Simulation summary

At the r²SCAN+rVV10 level, the ZrSiTe/ML α-In2Se3 (octahedral In down) junction shows an unrelaxed work of separation W_sep of 0.256 J/m^2, a sheet-to-surface distance of 3.511 angstrom, a work function Φ of the contact of 4.922 eV and an E_vac(with sheet) − E_vac(without sheet) of -0.938 eV.
At the r²SCAN+rVV10 level, C4H14Al2N2O10P2 (space group P21/c) shows a hole eff. mass (9° from [101]) of 2.5 mₑ and a b-axis hole effective mass of 15 mₑ.
At the DFT (r2SCAN) level, a neutral aluminum vacancy defect (v_Al) in Hf2FePdCu2Al2 (space group Pmm2) (32-atom cell) shows a mean density of states in a window of roughly ±0.4 eV centred on E_F of 0.471 states/eV per atom, a total spin magnetic moment of the cell of 0.000 μB and a maximum site-projected spin moment of 1.960 μB.
At the hybrid DFT (HSE06) level, Sr2Ag2Se3 (space group C2/m) shows a mass density of 5.726 g/cm3, a mean nearest-neighbour distance of 2.824 angstrom, a lattice constant a of 15.81 angstrom, a unit cell dimension b of 4.284 angstrom, a c-axis lattice parameter of 12.59 angstrom and an angle between the a and c axes of the conventional cell of 121.3 degrees.